{"formula": "ZnBi₂O₆ (zinc bismuth oxide)", "sg": "No. 162", "xc": "HSE06", "calculated minimum direct band gap [eV]": 1.492, "observed": "ZnBi2O6 (trirutile, P42/mnm): band gap 1.53 eV"}
{"formula": "BaS (barium sulfide)", "sg": "No. 186", "xc": "DD-RSH-CAM", "calculated minimum direct band gap [eV]": 4.383, "observed": "BaS (NaCl type, Fm-3m): smallest direct gap 3.94 eV (single crystal, 2 K, direct gap at X point)"}
{"formula": "NaLi₂AcP₂ (sodium lithium actinium phosphide)", "sg": "No. 164", "case": "+1.6% strain applied along the [0001] axis", "xc": "HSE12", "calculated minimum direct band gap [eV]": 2.066, "median photon energy of the optical transitions [eV]": 5.001}
{"formula": "Ag2SiSe3", "sg": "Cc", "case": "on the lattice of Ag2SiS3", "xc": "LDA", "calculated minimum direct band gap [eV]": 1.132}
{"formula": "GaAl₂P₃ (gallium aluminum phosphide)", "sg": "No. 157", "xc": "PBEsol", "calculated minimum direct band gap [eV]": 1.847}
{"formula": "RbLiGeF6", "sg": "P312", "case": "+1.2% shear strain between [0001] and [1-100]", "xc": "DD-RSH-CAM", "calculated minimum direct band gap [eV]": 14.04}
{"formula": "HfTa₂WO₁₀ (hafnium tantalum tungsten oxide)", "sg": "No. 75", "case": "in the HfV₂WO₁₀ lattice", "xc": "r2SCAN0", "calculated minimum direct band gap [eV]": 4.468}
{"formula": "C₁₂H₂₄N₂S₂", "sg": "No. 2", "case": "P = 4.5 GPa", "xc": "HSE06+D3(BJ)", "calculated minimum direct band gap [eV]": 2.850, "reciprocal of the direction-averaged inverse hole effective mass [m₀]": 3.797}